{"compound": "orthorhombic Ga₅BiP₄", "space_group": "Pca2₁", "method": "r2SCAN+rVV10", "unit cell volume [Å³]": 1727, "number of formula units Z": 8, "volume per atom [Å³]": 21.59}
{"compound": "δ-Pd₂Al₃", "method": "rSCAN", "unit cell volume [Å³]": 79.40, "number of atoms in the cell": 5}
{"compound": "orthorhombic RuWCN", "space_group": "Pmn2₁", "method": "LDA", "unit cell volume [Å³]": 79.33, "number of formula units Z": 2, "volume per atom [Å³]": 9.916}
{"compound": "tetragonal YRh₄ZnGa₂", "space_group": "P4/mmm", "method": "r2SCAN", "unit cell volume (8 atoms) [Å³]": 118.9}
{"compound": "orthorhombic Sn₃PbSe₂Te₂", "space_group": "Fmm2", "method": "PBEsol", "unit cell volume (32 atoms) [Å³]": 952.9}
{"compound": "BiGaO3", "space_group": "Pnma", "method": "r2SCAN+U+rVV10", "unit cell volume (Z = 4) [Å³]": 231.2, "volume per atom [Å³]": 11.56}
{"compound": "rhombohedral LaBiRuAlO₆", "space_group": "R3", "method": "r2SCAN+D3(BJ)", "unit cell volume (hexagonal axes) [Å³]": 347.1, "number of formula units Z": 3}
{"compound": "monoclinic Zr₂Se₃S₃", "space_group": "Pm", "method": "r2SCAN+rVV10", "unit cell volume [Å³]": 183.3, "number of atoms in the cell": 8, "volume per atom [Å³]": 22.91}